DFT results

* AgRuO4 (No. 82): r2SCAN meta-GGA K_0 14 GPa
* K5Ni6O12 (No. 1): r²SCAN+U K_0 50 GPa
* LaPd4Ga (No. 65): r2SCAN meta-GGA K_0 133 GPa
* Zn8TeSe2S5 (P1): r2SCAN meta-GGA K_0 70 GPa
* CaSn2 (No. 166): GGA-PBEsol K_0 40 GPa
* W4SiTe8 (No. 216): r²SCAN+rVV10 K_0 78 GPa
* MgTiNi2 (P4/mmm): r2SCAN meta-GGA K_0 114 GPa
* Hf2Ta13Hg3 (No. 35): r2SCAN meta-GGA K_0 154 GPa
* GaWMoO6 (No. 7): r²SCAN+U K_0 241 GPa
* TiNbO4 (No. 14): r²SCAN+U K_0 213 GPa
* LaNi2Zn5 (No. 71): r2SCAN meta-GGA K_0 86 GPa
* EuZn2 (Imma): r2SCAN meta-GGA K_0 47 GPa
* C7H5AgN2 (No. 14): r²SCAN+rVV10 K_0 22 GPa
* Cu2HgSiSe3S (No. 8): r2SCAN meta-GGA K_0 69 GPa
* La4SiTe2S (No. 10): r²SCAN+rVV10 K_0 65 GPa
* AuCu2Zn (No. 119): PET-OMat-S (machine-learned potential) K_0 125 GPa